Calculated properties

When tetragonal GaLu4Mg3 in P4/mmm, tetragonal is calculated with DFT (LDA), the electronic DOS in a window of about ±0.2 eV centered on the Fermi energy is 0.880 states/eV per atom. When orthorhombic CoMg4 in Ibam, orthorhombic is calculated with DFT-PBEsol (remark: doubtful), the electronic DOS in a window of about ±0.2 eV centered on the Fermi energy is 0.539 states/eV per atom.